HSE06 predicts that monoclinic Cs₃RbV₂O₇ (C2/m, monoclinic) has a calculated least direct gap of 5.19 eV and a calculated band gap with spin-orbit coupling of 5.08 eV.
r2SCAN+rVV10 predicts that RbTlCdSe3 (Cc) has a volume of 32.0 Å³/atom.